According to GGA-PBEsol, trigonal Mg₃SiGe₂N₃P₃ (P31m, no. 157) has a unit cell volume (12 atoms) of 196.5 Å³.
According to PET-MAD-S 1.6 (machine-learned potential), tetragonal TaSi₂ (I4/mmm, no. 139) has a unit cell volume (6 atoms) of 85.84 Å³.
According to PET-OMAD-S (machine-learned potential), tetragonal Ge₃SnSeTe₃ (P4/mmm, no. 123) has a unit cell volume of 209.5 Å³ and a number of formula units Z of 1.
At the GGA-PBEsol level, monoclinic Ti₂NbCo₄Ag (P2/m, no. 10) shows a unit cell volume of 207.8 Å³ and a number of formula units Z of 2.
At the r²SCAN level, tetragonal LiCuSe (P4/nmm, no. 129) shows a unit cell volume of 99.36 Å³, a number of atoms in the cell of 6 and a volume per atom of 16.56 Å³.
According to r²SCAN, rhombohedral ZnSe (R3m, no. 160) has a unit cell volume (hexagonal axes, Z = 18) of 818.6 Å³ and a volume per atom of 22.74 Å³.
At the SevenNet-0 (machine-learned potential) level, tetragonal Au₄Cl₃Br (P4/mmm, no. 123) shows a unit cell volume (8 atoms) of 161.7 Å³.
At the r²SCAN level, monoclinic PdTeSe (P2₁/m, no. 11) shows a unit cell volume (6 atoms) of 136.3 Å³.
According to GGA-PBE, tetragonal In₂NSb (P4/mmm, no. 123) has a unit cell volume (4 atoms) of 90.81 Å³ and a volume per atom of 22.70 Å³.
According to MACE-MPA-0 (machine-learned potential), hexagonal HfO (P-62m, no. 189) has a unit cell volume of 75.65 Å³, a number of formula units Z of 3 and a volume per atom of 12.61 Å³.
At the HSE level, yttrium gallium garnet (Y₃Ga₅O₁₂) shows a unit cell volume (Z = 8) of 1851 Å³.
At the HSE12s level, rhombohedral HfTeH₂ (R3m, no. 160) shows a unit cell volume (hexagonal axes, Z = 3) of 161.5 Å³.